Calculated properties

crystal & space group & theory & result \\
\hline
Pb$_4$CdSTe$_4$ & R3m & HSE12s+SOC & unit cell volume (hexagonal axes) 938.6 Å³; number of formula units Z 3 \\
RbPbNb3MoO12 & Cm & DFT-r2SCAN & unit cell volume (Z = 2) 509.4 Å³ \\
sodium antimonide (NaSb) & P2$_1$/c & r2SCAN+D3 & unit cell volume (16 atoms) 460.3 Å³; volume per atom 28.77 Å³ \\
TaIr$_2$Cu intermetallic & I4/mmm & BLYP & unit cell volume 124.2 Å³; number of formula units Z 2 \\
zirconium triiodide & Pmmn & r2SCAN+D3 & unit cell volume 621.6 Å³; number of formula units Z 4 \\
HfSnSe4 & I41/a & DFT-PBEsol & unit cell volume (Z = 4) 573.4 Å³ \\
NaZnSH & R$\bar{3}$m & DFT-PBEsol & unit cell volume (hexagonal axes) 390.7 Å³; number of formula units Z 6 \\
BaPt$_2$Zn$_9$ intermetallic & I4$_1$/amd & DFT-r2SCAN & unit cell volume (Z = 4) 806.9 Å³ \\